1. Cu2La3Si4Zn2 (Immm, No. 71): DFT-r2SCAN absorptive part of the interband relative permittivity at 3 eV 16, absorptive part of the interband relative permittivity at 5 eV 8.6
2. Cu4Ge4Zr3 (Immm, No. 71): DFT-r2SCAN absorptive part of the interband relative permittivity at 0.5 eV 44, absorptive part of the interband relative permittivity at 0.75 eV 25, absorptive part of the interband relative permittivity at 1 eV 26, absorptive part of the interband relative permittivity at 1.25 eV 19, absorptive part of the interband relative permittivity at 1.5 eV 17, absorptive part of the interband relative permittivity at 2 eV 20